DFT results

Formula	Space group	Functional	Result
1T-LiTiS2	P-3m1	r2SCAN meta-GGA	mass density 3.06 g/cm3; energy above the convex hull of competing phases -36 meV per atom; cohesive energy (E_coh) 4.68 eV per atom; density of states at the Fermi level 0.31 per eV per atom
Cs2OsONI5	I4mm	r2SCAN+rVV10	mass density 5.11 g/cm3; cohesive energy (E_coh) 3.36 eV per atom